Zn4InPbSi2As8 [Amm2]
functional: DFT (PBEsol)
unit-cell volume (32 atoms): 746.0 Å³
volume per atom: 23.31 Å³

Ni3IrGeSi3 [Pm]
functional: MACE-MPA-0 (machine-learned potential)
cell volume: 105.2 Å³
number of atoms in the cell: 8
volume per atom: 13.14 Å³

alpha-molybdenum trichloride
functional: r2SCAN+rVV10
volume of the conventional unit cell: 362.7 Å³
number of atoms in the cell: 16
volume per atom: 22.67 Å³

Sn2RuEr2SiTe [P4/nmm]
functional: DFT (r2SCAN)
cell volume V: 330.7 Å³
number of formula units Z: 2

potassium nickel rhodium fluoride K2NiRh3F12 [R-3m]
functional: r2SCAN+U
unit cell volume (hexagonal axes): 847.3 Å³
number of atoms in the cell: 54
volume per atom: 15.69 Å³

Ti-Nb compound TiNb2 [P-3m1]
functional: MACE-MPA-0 (machine-learned potential)
conventional cell volume (Z = 1): 53.84 Å³

AgLi2SbBr6 [Fm-3m]
functional: DFT (r2SCAN)
cell volume: 1356 Å³
number of formula units Z: 4

zirconium monogermanide (ZrGe) [Cmcm]
functional: r2SCAN+SOC
unit cell volume (Z = 4): 150.1 Å³